Computed values

Calculations on orthorhombic cadmium stannate with OFR2 yield a unit cell volume of 178.3 Å³, a number of atoms in the cell of 14 and a volume per atom of 12.73 Å³.